Calculated properties

Formula  Symmetry  Method  Remark  Result
ScRu4Sn3  I4/mmm  r²SCAN  -  volume of the unit cell (16 atoms) 259.8 Å³
CdZn3Se3Te  Imm2  r²SCAN  -  volume of the unit cell (32 atoms) 820.4 Å³
CuPSe  Pmn21  HSE  -  volume of the unit cell 107.2 Å³; number of atoms in the cell 6
CaTaF7  Imm2  HSE  -  volume of the unit cell (Z = 2) 283.0 Å³
Ba3MoN3  Cmcm  MACE-MPA-0 (machine-learned potential)  -  volume of the unit cell (28 atoms) 648.0 Å³
CeCoSb3  Pbcm  r²SCAN  -  volume of the unit cell (Z = 8) 957.2 Å³
Tl2Te  P-3m1  r2SCAN+SOC  -  volume of the unit cell (Z = 1) 107.0 Å³
KNaGeAs2  C2  PET-OMAD-S (machine-learned potential)  -  volume of the unit cell 556.6 Å³; number of formula units Z 4; volume per atom 27.83 Å³
SrAu8Bi3  P3m1  r²SCAN  -  volume of the unit cell 264.1 Å³; number of atoms in the cell 12
SbAs3  R-3m  GGA-PBE  -  volume of the unit cell (hexagonal axes, Z = 6) 609.3 Å³; volume per atom 25.39 Å³
Ag2FBr  Amm2  GGA-PBEsol  doubtful: the cell's symmetry or starting geometry may have kept it from a lower structure  volume of the unit cell (Z = 2) 151.1 Å³
MgCd4S2Se3  R3m  HSE  -  volume of the unit cell (hexagonal axes) 809.9 Å³; number of formula units Z 3; volume per atom 27.00 Å³
Ta6Mo  I4/mmm  SevenNet-l3i5 (machine-learned potential)  -  volume of the unit cell 250.7 Å³; number of atoms in the cell 14
Cs2MoOF5  I4mm  HSE  doubtful: two programs disagree under PBEsol  volume of the unit cell 401.7 Å³; number of atoms in the cell 18; volume per atom 22.32 Å³
MgZn4S5  P3m1  r²SCAN  -  volume of the unit cell 403.8 Å³; number of formula units Z 2; volume per atom 20.19 Å³
GdNbB4  P6/mmm  r²SCAN  -  volume of the unit cell 63.30 Å³; number of atoms in the cell 6; volume per atom 10.55 Å³